First-principles data

According to r²SCAN, AlSiO3(OH) in P21/c has a vibrational free energy at 50 K of 131 meV per atom, a vibrational free energy at 100 K of 130 meV per atom, a vibrational free energy at 200 K of 128 meV per atom, a vibrational free energy at 298 K of 121 meV per atom, a vibrational free energy at 600 K of 74 meV per atom and a vibrational free energy at 1000 K of -35 meV per atom.